DFT results

We ran r2SCAN on HfZr₂C₂ in R3̄m and found that its room-temperature resistivity is 21.1 uOhm cm.

We ran r2SCAN on Ca3CuAg in P21/m and found that its room-temperature resistivity is 22.0 uOhm cm.

When Pd₅In in R32 (at the lattice parameters of Ag₅In) is calculated with PBEsol, the room-temperature resistivity is 14.7 uOhm cm.

When Ta2V4CN2 in C2 is calculated with r2SCAN, the room-temperature resistivity is 32.8 uOhm cm.

We ran r2SCAN on Ta₂NbSi₆ in C222 and found that its room-temperature resistivity is 30.7 uOhm cm.

We ran PBEsol on NbTa2Mo3 in Amm2 (on the lattice of NbW2Mo3) and found that its room-temperature resistivity is 5.1 uOhm cm.

We ran r2SCAN on Sc₂NbSi₂ in P4/mbm and found that its room-temperature resistivity is 43.1 uOhm cm.

When cubic Laves phase lanthanum dialuminide in Fd3̄m is calculated with r2SCAN, the room-temperature resistivity is 50.0 uOhm cm.